Calculations on Y₅Te₃ (space group P6₃/mcm) with r2SCAN+rVV10 yield a lightness (L*) of 75, a CIE a* of 1, a b* value of 9 and a metric chroma C*_ab of 9.
Calculations on Tl₄Pb₄Sn (space group I4/mmm) with r2SCAN+rVV10 yield a G of 8 GPa and a Young modulus of 24 GPa.
With r2SCAN, we obtain for the (111) surface of fcc Ni (remark: on (111)) a ΔE‡_diss from H₂(g) (r²SCAN) of 0.029 eV, a r2SCAN activation energy for dissociation of adsorbed H₂ of 0.04 eV, a H₂ dissociation TS energy (r2SCAN) of -0.19 eV and a final-state energy for H₂ dissociation onto adjacent sites (r2SCAN) of -1.21 eV.
With r2SCAN, we obtain for Au₃Ge₂ (space group P1̄) a volume per atom of 18.9 A^3/atom.